DFT results

At the r²SCAN level, Nb2W2Mo in Cm shows a volume of the conventional unit cell (Z = 2) of 165.6 Å³ and a volume per atom of 16.56 Å³.
According to GGA-PBE, W3Nb in Pm-3m has a volume of the conventional unit cell (4 atoms) of 67.83 Å³.
According to r²SCAN, BaCO3 in Imm2 has a volume of the conventional unit cell (10 atoms) of 160.8 Å³.
At the GGA-PBE level, Hf4TiO10 in C2/m shows a volume of the conventional unit cell of 315.8 Å³ and a number of formula units Z of 2.
At the PBEsol+D3(BJ) level, ZnO in R3m shows a volume of the conventional unit cell (hexagonal axes) of 275.9 Å³, a number of atoms in the cell of 24 and a volume per atom of 11.50 Å³.
At the r2SCAN+U level, MnAlZrO5 in P4mm shows a volume of the conventional unit cell (8 atoms) of 102.6 Å³.
At the SOGGA11 level, Mo3P2 in P4/mbm shows a volume of the conventional unit cell (10 atoms) of 143.5 Å³ and a volume per atom of 14.35 Å³.
According to GGA-PBEsol, Hg2Be3Se3Te2 in Cm has a volume of the conventional unit cell (20 atoms) of 463.0 Å³ and a volume per atom of 23.15 Å³.
At the GGA-PBEsol level, Ta4Nb2C3 in Cm shows a volume of the conventional unit cell (18 atoms) of 245.7 Å³.
At the GGA-PBEsol level, AgAlSTe in I2_12_12_1 shows a volume of the conventional unit cell of 398.6 Å³ and a number of formula units Z of 4.
According to r2SCAN+D3(BJ), ZrTi2S3Se3 in P3m1 has a volume of the conventional unit cell of 194.3 Å³ and a number of formula units Z of 1.
According to GGA-PBEsol, HfTa4C4 in I4/m has a volume of the conventional unit cell (18 atoms) of 221.6 Å³.